Computed values

Hf$_{2}$Pt$_{3}$SSe$_{9}$ (space group Cm)
functional: rev-vdW-DF2
unit-cell volume (Z = 2): 672.1 Å³

B3O4NH2 (space group P1)
functional: HSE06
unit-cell volume (Z = 1): 62.40 Å³

CaIr2P2 (space group P3221)
functional: r²SCAN
unit-cell volume (Z = 3): 267.3 Å³
volume per atom: 17.82 Å³

TiMoCSi (space group R3m)
functional: GGA-PBEsol
unit cell volume (hexagonal axes): 152.9 Å³
number of atoms in the cell: 12
volume per atom: 12.74 Å³

Ga$_{4}$In$_{2}$PSb$_{5}$ (space group P3m1)
functional: r²SCAN
unit cell volume (Z = 1): 353.4 Å³

RuP$_{4}$ (space group C222$_{1}$)
functional: LAK
unit cell volume: 319.0 Å³
number of formula units Z: 4
volume per atom: 15.95 Å³

BaGeCO (space group P3m1)
functional: LDA
cell volume (Z = 1): 67.19 Å³

PtWSe$_{4}$ (space group P312)
functional: rev-vdW-DF2
conventional cell volume: 1599 Å³
number of formula units Z: 12

VPd$_{2}$Ag (space group P4/mmm)
functional: r²SCAN
cell volume (4 atoms): 60.12 Å³
volume per atom: 15.03 Å³

MnPtPdCu (space group F$\bar{4}$3m)
functional: PET-OMat-S (machine-learned potential)
remark: not the ground state
unit-cell volume (Z = 4): 228.5 Å³

Ti2NbCN2 (space group Imm2)
functional: GGA-PBEsol
volume of the conventional unit cell (Z = 2): 119.1 Å³

Hf2SnGeO8 (space group I-4m2)
functional: GGA-PBEsol
unit-cell volume (24 atoms): 292.7 Å³

MoPd4 (space group R-3m)
functional: SevenNet-0 (machine-learned potential)
unit-cell volume (hexagonal axes, Z = 3): 231.5 Å³
volume per atom: 15.43 Å³

W2TiS5Te (space group Cm)
functional: rev-vdW-DF2
cell volume (18 atoms): 357.3 Å³
volume per atom: 19.85 Å³

Sr5Ta2Nb2O15 (space group P-3m1)
functional: SevenNet-l3i5+D3(BJ) (machine-learned potential)
unit-cell volume (24 atoms): 324.3 Å³
volume per atom: 13.51 Å³

Cs$_{2}$PbTe$_{2}$ (space group Ibam)
functional: r²SCAN
unit cell volume: 1033 Å³
number of atoms in the cell: 20
volume per atom: 51.63 Å³